Simulation summary

compound; method; remark; Born effective charge averaged over Al atoms [e]; Born effective charge averaged over Hf atoms [e]; Born effective charge averaged over La atoms [e]; Born effective charge averaged over N atoms [e]; Born effective charge averaged over O atoms [e]; Born effective charge averaged over Si atoms [e]
melt-quenched amorphous Hf-Al-La-Si-O-N (cation ratio Hf:Al:La:Si = 46:44:5:5, N/(N+O) = 0.05); r²SCAN+rVV10; a learned potential made the glass; 2.90; 4.72; 4.20; -2.53; -2.21; 3.25